Calculated properties

1. NiPdGe2 [No. 11]: PBEsol+DMFT at 600 K with a fixed double counting relative DMFT spectral weight of the magnetic ions at the poorer gap edge (taken as 0 for no gap or a gap set by a wide band) 0.00 %, electronic heat capacity coefficient by DMFT 3.6 mJ/(mol K²)
2. Sr3Pt3Ga2 [Pnma]: DFT-r2SCAN energy above the hull (EAH) 0.0 meV atom⁻¹, crystal binding energy relative to isolated atoms 4.45 eV/atom, total density of states (TDOS) at EF 0.27 per eV per atom, bare electronic specific heat coefficient γ 5.12 mJ/(mol K²), mass per unit volume 8.56 g/cc, DFT+SOC formation energy -0.901 eV/atom
3. Pt2Al [No. 62]: DFT-r2SCAN constant-volume heat capacity at 50 K 26.7 J/(mol K), constant-volume heat capacity at 100 K 48.3 J/(mol K), constant-volume heat capacity at 200 K 65.1 J/(mol K), constant-volume heat capacity at 298 K 69.9 J/(mol K), constant-volume heat capacity at 600 K 73.5 J/(mol K), constant-volume heat capacity at 1000 K 74.4 J/(mol K)
4. La2NiPdP2 [No. 187]: DFT-r2SCAN energy above the hull (EAH) 26 meV atom⁻¹, crystal binding energy relative to isolated atoms 5.23 eV/atom, total density of states (TDOS) at EF 0.27 per eV per atom, bare electronic specific heat coefficient γ 3.84 mJ/(mol K²), mass per unit volume 6.91 g/cc
5. amorphous W59Cu41: DFT-r2SCAN (remark: a learned potential made the glass) S_vib at T = 300 K 4.34 k_B per atom, zero-point energy (ZPE) 28.3 meV atom⁻¹
6. YZr2NiCu2Al3 [No. 38]: DFT-r2SCAN energy above the hull (EAH) 28 meV atom⁻¹, crystal binding energy relative to isolated atoms 4.83 eV/atom, total density of states (TDOS) at EF 0.63 per eV per atom, bare electronic specific heat coefficient γ 13.50 mJ/(mol K²), mass per unit volume 5.83 g/cc
7. Nb2C [No. 58]: PBEsol+DMFT Sommerfeld parameter γ 3.450 mJ/(mol K²); vs experiment: NbC0.5 (alloy, orthorhombic): Sommerfeld coefficient 0.839 mJ/(mol K²)
8. In2Te3 [C2/m]: r2SCAN+rVV10 energy above the hull (EAH) 76 meV atom⁻¹, crystal binding energy relative to isolated atoms 2.90 eV/atom, total density of states (TDOS) at EF 0.14 per eV per atom, bare electronic specific heat coefficient γ 1.65 mJ/(mol K²), mass per unit volume 6.26 g/cc, DFT+SOC formation energy -0.344 eV/atom; vs experiment: In2Te3 (F-43m): cohesive energy 2.72 eV per atom (heats of formation); In2Te3 (fcc, F-43m): density 5.78 g/cm³; In2Te3 (β, F-43m): formation enthalpy -199 kJ/mol